* Ga<sub>2</sub>NiCoY [No. 119]: r²SCAN Y 4d partial density of states at the Fermi level per eV per Y atom 0.62, Co 3d partial density of states at the Fermi level per eV per Co atom 0.74, Ni 3d partial density of states at the Fermi level per eV per Ni atom 0.47, Ga 4s partial density of states at the Fermi level per eV per Ga atom 0.037, Ga 4p partial density of states at the Fermi level per eV per Ga atom 0.34
* SnInZn<sub>2</sub>Pd<sub>4</sub> [No. 123]: r²SCAN Pd 4d partial density of states at the Fermi level per eV per Pd atom 0.23, Zn 3d partial density of states at the Fermi level per eV per Zn atom 0.007, In 5s partial density of states at the Fermi level per eV per In atom 0.068, In 5p partial density of states at the Fermi level per eV per In atom 0.50, Sn 5s partial density of states at the Fermi level per eV per Sn atom 0.088, Sn 5p partial density of states at the Fermi level per eV per Sn atom 0.49
* Rh<sub>2</sub>Y<sub>5</sub> [No. 15]: r²SCAN Y 4d partial density of states at the Fermi level per eV per Y atom 1.18, Rh 4d partial density of states at the Fermi level per eV per Rh atom 0.25
* Cu<sub>9</sub>Ni<sub>3</sub>Sr [No. 12]: r²SCAN Sr 4d partial density of states at the Fermi level per eV per Sr atom 0.24, Ni 3d partial density of states at the Fermi level per eV per Ni atom 0.74, Cu 3d partial density of states at the Fermi level per eV per Cu atom 0.11
* ScMnSi [P-62m]: r²SCAN Sc 3d partial density of states at the Fermi level per eV per Sc atom 0.69, Mn 3d partial density of states at the Fermi level per eV per Mn atom 0.70, Si 3p partial density of states at the Fermi level per eV per Si atom 0.10
* Ca4AgZn3 [Pmm2]: r²SCAN Ca 3d partial density of states at the Fermi level per eV per Ca atom 0.67, Ag 4d partial density of states at the Fermi level per eV per Ag atom 0.026, Zn 3d partial density of states at the Fermi level per eV per Zn atom 0.005
* Rh4Pt3Sn [C2/m]: r²SCAN Rh 4d partial density of states at the Fermi level per eV per Rh atom 1.78, Pt 5d partial density of states at the Fermi level per eV per Pt atom 1.23, Sn 5s partial density of states at the Fermi level per eV per Sn atom 0.030, Sn 5p partial density of states at the Fermi level per eV per Sn atom 0.19
* ScY<sub>2</sub>LaSe<sub>4</sub> [No. 10]: r²SCAN La 5d partial density of states at the Fermi level per eV per La atom 0.77, La 4f partial density of states at the Fermi level per eV per La atom 0.24, Y 4d partial density of states at the Fermi level per eV per Y atom 0.80, Sc 3d partial density of states at the Fermi level per eV per Sc atom 1.46, Se 4p partial density of states at the Fermi level per eV per Se atom 0.075
* ScAgAl2 [Pnma]: r²SCAN Sc 3d partial density of states at the Fermi level per eV per Sc atom 0.29, Ag 4d partial density of states at the Fermi level per eV per Ag atom 0.013, Al 3p partial density of states at the Fermi level per eV per Al atom 0.067
* Ru<sub>5</sub>Mn<sub>2</sub>Cr [No. 8]: r²SCAN Cr 3d partial density of states at the Fermi level per eV per Cr atom 0.81, Mn 3d partial density of states at the Fermi level per eV per Mn atom 0.51, Ru 4d partial density of states at the Fermi level per eV per Ru atom 0.90
* InZr<sub>2</sub>Sb<sub>2</sub> [No. 127]: r²SCAN Zr 4d partial density of states at the Fermi level per eV per Zr atom 0.84, In 5s partial density of states at the Fermi level per eV per In atom 0.014, In 5p partial density of states at the Fermi level per eV per In atom 0.47, Sb 5s partial density of states at the Fermi level per eV per Sb atom 0.012, Sb 5p partial density of states at the Fermi level per eV per Sb atom 0.13
* Pu<sub>2</sub>PaTl<sub>3</sub>S<sub>6</sub> [No. 12]: r2SCAN+rVV10 Tl 6s partial density of states at the Fermi level per eV per Tl atom 0.003, Tl 6p partial density of states at the Fermi level per eV per Tl atom 0.040, Pa 6d partial density of states at the Fermi level per eV per Pa atom 0.054, Pa 5f partial density of states at the Fermi level per eV per Pa atom 1.19, Pu 6d partial density of states at the Fermi level per eV per Pu atom 0.051, Pu 5f partial density of states at the Fermi level per eV per Pu atom 3.00